Nb3S6Sr (P63/mcm, #193) by r²SCAN -> position of the reflectivity dip 390 nm, reflectance at the dip 34 %
Mn5FeCo4 (P4/mmm) by r²SCAN -> position of the reflectivity dip 600 nm, reflectance at the dip 47 %
NiRuCuSi (F-43m) by r²SCAN -> position of the reflectivity dip 430 nm, reflectance at the dip 41 %
antiperovskite Sc3InN (Pm-3m) by r²SCAN -> position of the reflectivity dip 570 nm, reflectance at the dip 43 %
Cu5Zn8 (I-43m, #217) by r²SCAN -> position of the reflectivity dip 530 nm, reflectance at the dip 64 %
C2CuGaV4 (P-6m2, #187) by r²SCAN -> position of the reflectivity dip 610 nm, reflectance at the dip 49 %
Ru4TaZr3 (R-3m, #166) by r²SCAN -> position of the reflectivity dip 580 nm, reflectance at the dip 50 %
Y3RuIr2In2Sn (Amm2) by r²SCAN -> position of the reflectivity dip 540 nm, reflectance at the dip 44 %